Computed values

Crystal & Space group & Case & Theory & Result \\
\hline
Ca2Ni & C2/m & - & r2SCAN+rVV10 & energy above the ground-state hull 52 meV atom⁻¹; cohesive energy E$_{c}$ 3.13 eV atom⁻¹; density of states at the Fermi energy 0.58 per eV per atom; unrenormalised electronic heat capacity coefficient 4.08 mJ/(mol K²); density 2.81 g/cm^3 \\
BCr & Cmcm & strained +3% in shear between [001] and [010] & PBEsol+DMFT & γ 4.070 mJ/(mol K²) \\
AuC$_{2}$GaV$_{4}$ & P$\bar{6}$m2 & - & r2SCAN & energy above the ground-state hull 1 meV atom⁻¹; cohesive energy E$_{c}$ 5.54 eV atom⁻¹; density of states at the Fermi energy 0.47 per eV per atom; unrenormalised electronic heat capacity coefficient 8.80 mJ/(mol K²); density 8.50 g/cm^3; spin-orbit-corrected formation energy per atom -0.526 eV atom⁻¹ \\
NiO$_{3}$Tl & Pnma & - & r2SCAN+U & energy above the ground-state hull 54 meV atom⁻¹; density of states at the Fermi energy 0.14 per eV per atom; unrenormalised electronic heat capacity coefficient 1.60 mJ/(mol K²); density 9.62 g/cm^3; spin-orbit-corrected formation energy per atom -0.862 eV atom⁻¹ \\